1. CsHHfF6 (P1), keeping the TlHHfF6 lattice: DFT (PBEsol) lowest Γ-point phonon frequency excluding acoustic modes (imaginary reported as negative) 34.05 cm-1
2. lead diselenide (P-3m1): HSE06+D3 magnetic moment per atom 0.00 μB per atom
3. Ti5CrIr4 (P4/mmm): r2SCAN meta-GGA Ti 3d partial density of states at the Fermi level per eV per Ti atom 0.84, Cr 3d partial density of states at the Fermi level per eV per Cr atom 0.59, Ir 5d partial density of states at the Fermi level per eV per Ir atom 0.74
4. NdCoSb2 (P4/nmm): r2SCAN meta-GGA electron occupation of the 5d subshell per neodymium atom 2.3, Nd 5d-band center vs. EF (occupied states) -2.62 eV, electron occupation of the 3d subshell per cobalt atom 7.9, Co 3d-band center vs. EF (occupied states) -1.97 eV, electron occupation of the 5s subshell per antimony atom 1.6, Sb 5s-band center vs. EF (occupied states) -9.70 eV
5. ordered Cs0.5K0.5NaTe (P4mm), -1.2% equibiaxial strain in (110): DFT (PBEsol) (remark: without LO-TO splitting) highest Γ-point phonon frequency 180 cm-1
6. NbPtCu4 (F-43m), Au substituting for Cu, 1 in 16: BLYP density of states within about 0.4 eV of the Fermi energy 0.522 states/eV per atom
7. rhombohedral LAO: r2SCAN meta-GGA Frohlich constant for electrons 2.34, electron polaron stabilization energy 169 meV, m*_pol (electron) 1.2 m0, Frohlich coupling strength for holes 3.83, stabilisation energy of the hole polaron 283 meV, hole polaron effective mass 5.6 m0
8. LaTiSbO6 (10-10) surface (P-31c), outermost layer a half layer of La2O4, subsurface TiSb, from the bulk band edges: HSE06 hybrid DFT E_vac − E_VBM 7.66 eV
9. Ca11Fe2N10 (Cm): r2SCAN meta-GGA stiffness matrix element C11 123 GPa, stiffness matrix element C12 22.9 GPa, stiffness matrix element C13 31.4 GPa, stiffness matrix element C22 106 GPa, stiffness matrix element C23 37.3 GPa, stiffness matrix element C33 127 GPa
10. HfTi5C3 (P31m): PET-OMAD-S (machine-learned potential) second-order elastic constant C44 48.20 GPa, isotropic Poisson ratio (VRH) 0.254
11. silver tetrafluoroaurate (112)/rhombohedral indium monoselenide (0001) heterojunction: r2SCAN+rVV10 with HSE06 band edges valence band step from InSe to AgAuF4 -1.70 eV, conduction band step from InSe to AgAuF4 -0.53 eV
12. ZnInGaO4 (R3m), O vacancy, site 3a at 0 0 0.36: r2SCAN with HSE06 band edges (remark: further charges may be stable) transition level ε(0/2+) measured from the VBM 2.68 eV, transition level ε(0/2+) measured down from the CBM 0.33 eV